DFT results

Formula	Symmetry	Method	Result
Bi5SrO9	P1	r2SCAN+rVV10	Sr 4d contribution to N(E_F) in states per eV per Sr atom 0.007; Bi 6s contribution to N(E_F) in states per eV per Bi atom 0.034; Bi 6p contribution to N(E_F) in states per eV per Bi atom 0.014; O 2p contribution to N(E_F) in states per eV per O atom 0.046
AlNi9Sc2	P4/mmm	r2SCAN	Sc 3d contribution to N(E_F) in states per eV per Sc atom 0.18; Ni 3d contribution to N(E_F) in states per eV per Ni atom 0.75; Al 3p contribution to N(E_F) in states per eV per Al atom 0.12